Task: estimate the SevenNet-l3i5 (machine-learned potential) result for Ti4C2TeSe (P-6m2).
Answer: lowest optical phonon at the zone centre (negative if imaginary) 71.96 cm⁻¹

Q: What does r2SCAN give for trigonal Y10Si6B (P-31m, no. 162)?
A: The electrons per atom (filled shells, Y 4d) is 2.0, the band centre from the Fermi level (filled shells, Y 4d) is -2.00 eV, the electrons per atom (filled shells, Si 3p) is 3.2, the band centre from the Fermi level (filled shells, Si 3p) is -1.99 eV, the electrons per atom (filled shells, B 2p) is 2.5 and the band centre from the Fermi level (filled shells, B 2p) is -1.08 eV.